Computed values

BaLi5 (P6/mmm) by LDA => density of states within about 0.2 eV of the Fermi level 0.841 states/eV per atom, shear modulus (Hill average) 4.19 GPa, Young's modulus (Hill average) 11.39 GPa, elastic constant C11 20.78 GPa, elastic constant C12 9.54 GPa, elastic constant C13 10.50 GPa
TaSiC2 (P-4m2) by PBE => density of states within about 0.2 eV of the Fermi level 0.527 states/eV per atom, mean Fermi velocity 4.033 10⁵ m/s
L10 AuCu (P4/mmm) by PBEsol => density of states within about 0.2 eV of the Fermi level 0.310 states/eV per atom, mean Fermi velocity 10.88 10⁵ m/s, shear modulus (Hill average) 36.46 GPa, Young's modulus (Hill average) 102.3 GPa, elastic constant C11 206.1 GPa, elastic constant C12 154.8 GPa; vs experiment: AuCu (fcc, Fm-3m): Young's modulus 102.97 GPa (polycrystal)
InI (P63/mmc), in the LaI lattice by PBEsol => density of states within about 0.2 eV of the Fermi level 0.174 states/eV per atom, mean Fermi velocity 6.113 10⁵ m/s, shear modulus (Hill average) 13.54 GPa, Young's modulus (Hill average) 35.37 GPa, elastic constant C11 35.69 GPa, elastic constant C12 21.17 GPa
fcc Ir by r2SCAN => density of states within about 0.2 eV of the Fermi level 0.896 states/eV per atom, mean Fermi velocity 8.061 10⁵ m/s
Li3Au (Fm-3m), uniaxial [001] strain of +3%, laterally clamped by SCAN => density of states within about 0.2 eV of the Fermi level 0.295 states/eV per atom, mean Fermi velocity 7.840 10⁵ m/s, energy relative to the unstrained cell 1.845 meV/atom, uniaxial stress, positive in tension 1.236 GPa
Ni2AgSi (Fm-3m) by PBE => density of states within about 0.2 eV of the Fermi level 0.534 states/eV per atom, mean Fermi velocity 6.141 10⁵ m/s
TaW3 (Pm-3m) by PBEsol => density of states within about 0.2 eV of the Fermi level 1.373 states/eV per atom, mean Fermi velocity 3.550 10⁵ m/s, Drude plasma energy (mean over directions) 7.092 eV, resistivity times mean free path, ρλ (mean over directions) 5.208 10⁻¹⁶ Ω m²